Calculated properties

According to r²SCAN+rVV10 with HSE06 band edges, a missing Te atom (v_Te) in rubidium bismuth telluride (RbBi5Te8) (space group #12) (4i site, fractional coordinates 0.07, 0, 0.67, growth regime where this defect forms most readily) (remark: further charges may be stable) has a formation energy with Fermi level at valence band top (charge +2) of -0.20 eV, a formation energy with Fermi level at valence band top (charge +1) of 0.54 eV and a formation energy with Fermi level at valence band top (charge 0) of 1.12 eV.
According to r²SCAN+rVV10 with HSE06 band edges, a RbAlF4(001) [P4/mbm]/LiNbO2(0001) [P63/mmc] heterostructure has a valence offset (film less substrate) of -7.02 eV and a conduction offset (film less substrate) of 0.28 eV.
According to r²SCAN+rVV10, P63/mmc Pm(0001) on R-3m Bi2Te3(0001) has a shortest distance across of 2.92 Å.
At the PBEsol level, a Ge atom occupying a Ti lattice site (Ge_Ti) in L12 TiRh3 (1/8 substitution) shows a density of states within about 0.4 eV of the Fermi level of 0.856 states/eV per atom.
At the MS1 level, BiGaO2S (space group #99) shows a calculated smallest direct gap of 2.665 eV.
According to HSE06, KBiMnCl6 (space group P-31c) has a sizes of the largest moments within atomic spheres (Mn) of 4.51 μB.
At the r²SCAN+rVV10 with HSE06 band edges level, an In atom occupying a Cd lattice site (In_Cd) in ordered Mg0.5Hg0.25Cd0.25Se (space group #121) (defect formation energy minimized over growth conditions) shows a formation energy with Fermi level at valence band top (charge +1) of -1.25 eV and a formation energy with Fermi level at valence band top (charge 0) of 0.71 eV.
According to r2SCAN, cesium cerium copper sulfide (Cs2Ce4Cu4S9) (space group #12) has a states at the Fermi level per eV per atom of its element (Ce 5d) of 0.039, a states at the Fermi level per eV per atom of its element (Ce 4f) of 0.89, a states at the Fermi level per eV per atom of its element (Cu 3d) of 0.007 and a states at the Fermi level per eV per atom of its element (S 3p) of 0.003.